Formula, Symmetry, Functional, Remark, Result
HgCd2Te2Se, Cmc21, r2SCAN with spin–orbit coupling, "The undoped crystal's own electrons and holes change the coefficient by 10 μV/K or more up to 10¹⁸ per cm³ at 600 K and up to 10¹⁹ at 900 K, and the second set's often at heavier doping and lower temperature too. Those values, of which some even have their sign reversed, hang on the gap, and on giving electrons and holes the same relaxation time. r2SCAN usually makes a gap too narrow. HSE06 gives these bands a gap of 0.78 eV", intrinsic c-axis thermopower at 300 K -657 μV/K; intrinsic c-axis thermopower at 600 K -323 μV/K; intrinsic c-axis thermopower at 900 K -220 μV/K
ZnGeAsP, I212121, r2SCAN with spin–orbit coupling, "The undoped crystal's own electrons and holes change the coefficient by 10 μV/K or more up to 10¹⁸ per cm³ at 900 K, and the second set's often at heavier doping and lower temperature too. Those values hang on the gap, and on giving electrons and holes the same relaxation time. r2SCAN usually makes a gap too narrow. HSE06 gives these bands a gap of 1.60 eV", undoped a-axis Seebeck coefficient at 600 K -274 μV/K; undoped a-axis Seebeck coefficient at 900 K -169 μV/K; undoped thermopower at 600 K with ∇T along b -302 μV/K; undoped thermopower at 900 K with ∇T along b -176 μV/K; intrinsic c-axis thermopower at 600 K -245 μV/K; intrinsic c-axis thermopower at 900 K -149 μV/K
CaAl2Ge2, P-3m1, HSE06 with spin–orbit coupling, -, undoped a-axis Seebeck coefficient at 300 K -82 μV/K; undoped a-axis Seebeck coefficient at 600 K -102 μV/K; undoped a-axis Seebeck coefficient at 900 K -109 μV/K; intrinsic c-axis thermopower at 300 K 35 μV/K; intrinsic c-axis thermopower at 600 K 72 μV/K; intrinsic c-axis thermopower at 900 K 89 μV/K
NaCl-type lutetium bismuthide, -, HSE06 with spin–orbit coupling, -, intrinsic Seebeck coefficient at 300 K -7 μV/K; intrinsic Seebeck coefficient at 600 K -14 μV/K; intrinsic Seebeck coefficient at 900 K -19 μV/K
K5AuAs2, P63/mmc, r2SCAN with spin–orbit coupling, "The undoped crystal's own electrons and holes change the coefficient by 10 μV/K or more up to 10¹⁸ per cm³ at 600 K and up to 10¹⁹ at 900 K, and the second set's often at heavier doping and lower temperature too. Those values, of which some even have their sign reversed, hang on the gap, and on giving electrons and holes the same relaxation time. r2SCAN usually makes a gap too narrow. HSE06 gives these bands a gap of 1.00 eV", intrinsic Seebeck coefficient at 600 K -537 μV/K; intrinsic Seebeck coefficient at 900 K -378 μV/K
BaSiTe3, P-1, r2SCAN with spin–orbit coupling, "The undoped crystal's own electrons and holes change the coefficient by 10 μV/K or more up to 10¹⁸ per cm³ at 900 K, and the second set's often at heavier doping and lower temperature too. Those values hang on the gap, and on giving electrons and holes the same relaxation time. r2SCAN usually makes a gap too narrow. HSE06 gives these bands a gap of 1.43 eV", intrinsic Seebeck coefficient at 600 K 95 μV/K; intrinsic Seebeck coefficient at 900 K -30 μV/K
dicopper tin trisulfide (Cu2SnS3), "Cc, monoclinic", r2SCAN with spin–orbit coupling, "The undoped crystal's own electrons and holes change the coefficient by 10 μV/K or more up to 10¹⁹ per cm³ at 300 K, up to 10²⁰ at 600 K and up to 10²⁰ at 900 K, and the second set's often at heavier doping and lower temperature too. Those values, of which some even have their sign reversed, hang on the gap, and on giving electrons and holes the same relaxation time. r2SCAN usually makes a gap too narrow. HSE06 gives these bands a gap of 0.57 eV", intrinsic Seebeck coefficient at 300 K -24 μV/K; intrinsic Seebeck coefficient at 600 K -18 μV/K; intrinsic Seebeck coefficient at 900 K -22 μV/K
La2GeI2, "R-3m, rhombohedral", HSE06 with spin–orbit coupling, -, undoped a-axis Seebeck coefficient at 300 K -616 μV/K; undoped a-axis Seebeck coefficient at 600 K -342 μV/K; undoped a-axis Seebeck coefficient at 900 K -239 μV/K; intrinsic c-axis thermopower at 300 K 671 μV/K
rhombohedral antimony(III) telluride, -, HSE06 with spin–orbit coupling, -, intrinsic c-axis thermopower at 600 K 278 μV/K; intrinsic c-axis thermopower at 900 K 228 μV/K
C9H9Br2CuN2, "C2/m, monoclinic", r2SCAN with spin–orbit coupling, "The undoped crystal's own electrons and holes change the coefficient by 10 μV/K or more up to 10¹⁹ per cm³ at 300 K, up to 10²¹ at 600 K and up to 10²¹ at 900 K, and the second set's often at heavier doping and lower temperature too. Those values, of which some even have their sign reversed, hang on the gap, and on giving electrons and holes the same relaxation time. r2SCAN usually makes a gap too narrow. HSE06 gives these bands a gap of 1.19 eV; The holes are so heavy that they may hop rather than move in bands, which the calculation assumes", "thermopower S (undoped, best-conducting direction, 300 K) -81 μV/K; thermopower S (undoped, best-conducting direction, 600 K) -107 μV/K; thermopower S (undoped, best-conducting direction, 900 K) -100 μV/K; Seebeck coeff. (intrinsic, 2nd most conductive direction, 300 K) -548 μV/K; Seebeck coeff. (intrinsic, 2nd most conductive direction, 600 K) -253 μV/K; Seebeck coeff. (intrinsic, 2nd most conductive direction, 900 K) -152 μV/K"
proustite silver thioarsenite, -, r2SCAN with spin–orbit coupling, -, undoped a-axis Seebeck coefficient at 900 K 113 μV/K; intrinsic c-axis thermopower at 900 K -318 μV/K
BeLiAs, "P4/nmm, tetragonal", HSE06 with spin–orbit coupling, -, intrinsic Seebeck coefficient at 900 K 0 μV/K
Bi2Sr5O2, "P4/mmm, tetragonal", HSE06 with spin–orbit coupling, -, intrinsic Seebeck coefficient at 600 K -20 μV/K; intrinsic Seebeck coefficient at 900 K -23 μV/K
fluorite-type mercury(II) fluoride, -, r2SCAN with spin–orbit coupling, "The undoped crystal's own electrons and holes change the coefficient by 10 μV/K or more up to 10¹⁸ per cm³ at 900 K, and the second set's often at heavier doping and lower temperature too. Those values hang on the gap, and on giving electrons and holes the same relaxation time. r2SCAN usually makes a gap too narrow. HSE06 gives these bands a gap of 2.48 eV", intrinsic Seebeck coefficient at 600 K -763 μV/K; intrinsic Seebeck coefficient at 900 K -533 μV/K
Y2CaTe4, "P2/m, monoclinic", r2SCAN with spin–orbit coupling, "The undoped crystal's own electrons and holes change the coefficient by 10 μV/K or more up to 10¹⁹ per cm³ at 900 K, and the second set's often at heavier doping and lower temperature too. Those values hang on the gap, and on giving electrons and holes the same relaxation time. r2SCAN usually makes a gap too narrow. HSE06 gives these bands a gap of 0.90 eV", undoped Seebeck coefficient along the third-best conducting direction at 300 K 610 μV/K; undoped Seebeck coefficient along the third-best conducting direction at 600 K 268 μV/K; undoped Seebeck coefficient along the third-best conducting direction at 900 K 102 μV/K
SnIn2CdAs4, "I-42m, tetragonal", r2SCAN with spin–orbit coupling, "The undoped crystal's own electrons and holes change the coefficient by 10 μV/K or more up to 10¹⁹ per cm³ at 300 K, up to 10¹⁹ at 600 K and up to 10²⁰ at 900 K, and the second set's often at heavier doping and lower temperature too. Those values, of which some even have their sign reversed, hang on the gap, and on giving electrons and holes the same relaxation time. r2SCAN usually makes a gap too narrow. HSE06 gives these bands a gap of 0.30 eV", intrinsic Seebeck coefficient at 300 K -76 μV/K; intrinsic Seebeck coefficient at 600 K -68 μV/K; intrinsic Seebeck coefficient at 900 K -62 μV/K